Computed values

r2SCAN+U shifted to the HSE06 gap gives Cs2V2O(PO4)2 (P-1) a direct absorption edge (α = 1 μm⁻¹) of 3.91 eV, a calculated E_onset − E_g of 0.09 eV, a linear absorption coefficient (direct transitions, 589 nm) of 0.00 per μm and an ideal solar cell efficiency η (thickness L = 0.5 μm, direct absorption) of 0.1 %. r2SCAN meta-GGA gives Ca2CrN3 (P-1) an average Bader charge of Ca of 1.50 e, an average Bader charge of Cr of 1.58 e and an average Bader charge of N of -1.53 e.